Simulation summary

According to r²SCAN+rVV10, Sn$_8$PdAgNi$_4$ (C2/m, No. 12) has a unit cell volume (28 atoms) of 536.4 Å³.

According to r2SCAN meta-GGA, Bi$_2$SnOsSc$_4$ (P4/mmm, No. 123) has a conventional cell volume (Z = 1) of 180.7 Å³ and a volume per atom of 22.59 Å³.

According to DFT (PBEsol), InAlPAs (Pmm2) has a cell volume of 96.10 Å³, a number of atoms in the cell of 4 and a volume per atom of 24.02 Å³.

According to PET-OMat-S (machine-learned potential), NbHfTa$_4$C$_6$ (Cmmm, No. 65) has a unit cell volume of 274.7 Å³ and a number of formula units Z of 2.

According to HSE06 hybrid DFT, CuPdPtMn (F$\bar{4}$3m, No. 216) (remark: not the ground state) has a cell volume of 230.5 Å³ and a number of atoms in the cell of 16.

At the r2SCAN meta-GGA level, WNb$_2$B$_2$ (P4/mbm, No. 127) shows a cell volume (Z = 2) of 122.6 Å³ and a volume per atom of 12.26 Å³.

At the DFT (PBE) level, WHf (Cmmm, No. 65) shows a unit cell volume (4 atoms) of 73.90 Å³.

According to DFT (PBEsol), Ba$_4$O$_3$ (R$\bar{3}$m, No. 166) has a volume of the conventional unit cell (hexagonal axes) of 528.1 Å³, a number of atoms in the cell of 21 and a volume per atom of 25.15 Å³.

At the r²SCAN+D3(BJ)-ATM level, Lu$_2$BaSe$_4$ (Fd$\bar{3}$m, No. 227) shows a unit cell volume (Z = 8) of 1805 Å³.

According to TM, NbTaIn$_2$O$_8$ (P2, No. 3) has a unit cell volume of 146.3 Å³ and a number of formula units Z of 1.

According to r²SCAN+rVV10, Ca2HfVN4 (P2/m) (remark: doubtful: a missing or small moment may come from starting with too little spin, or none) has a conventional cell volume of 94.40 Å³ and a number of atoms in the cell of 8.

At the LDA+U level, copper indium diselenide (I$\bar{4}$2m, No. 121) shows a volume of the conventional unit cell (16 atoms) of 386.8 Å³.

At the MACE-MPA-0 (a learned potential that was trained on PBE), at its own relaxed structure and not DFT's level, Heusler AlHfPd$_2$ (Fm$\bar{3}$m, No. 225) shows a volume of the unit cell (16 atoms) of 265.1 Å³.

According to r²SCAN+D4, Bi2IBr (C2/m) has a unit cell volume (16 atoms) of 622.9 Å³ and a volume per atom of 38.93 Å³.

According to DFT (PBEsol), Ru$_3$CoMn$_2$Ca$_3$P$_6$ (F222, No. 22) has a conventional cell volume (60 atoms) of 897.5 Å³.

At the r2SCAN meta-GGA level, AlIrTiCa (F$\bar{4}$3m, No. 216) shows a unit cell volume of 269.0 Å³ and a number of formula units Z of 4.